Computed values

orthorhombic lanthanum gallate, Si-on-Ga substitution (SiGa) by DD-RSH-CAM (remark: further charges may be stable) => (+1/0) defect level above the top of the valence band 6.47 eV, (+1/0) defect level below the bottom of the conduction band 0.00 eV
Cs3Y2Br9 (R-3c) by r²SCAN+rVV10 => mean Bader atomic volume of cesium 39.1 Å^3, mean Bader atomic volume of yttrium 14.7 Å^3, mean Bader atomic volume of bromine 39.8 Å^3
CaLiCs2Br5 (Cmc21) by r²SCAN+rVV10 => Ca NQCC (absolute value) 1.54 MHz, highest NQR transition frequency for Ca 0.295 MHz
rubidium hexafluoronickelate(IV) (Fm-3m), conduction-band electrons by r²SCAN+U + SOC (remark: The electrons are so heavy that they may hop rather than move in bands, which the calculation assumes) => thermoelectric power (TEP) at 300 K with doping of 1e+18 per cubic centimetre -741 μV K⁻¹, thermoelectric power (TEP) at 300 K with doping of 1e+19 per cubic centimetre -543 μV K⁻¹, thermoelectric power (TEP) at 300 K with doping of 1e+20 per cubic centimetre -346 μV K⁻¹, thermoelectric power (TEP) at 300 K with doping of 1e+21 per cubic centimetre -160 μV K⁻¹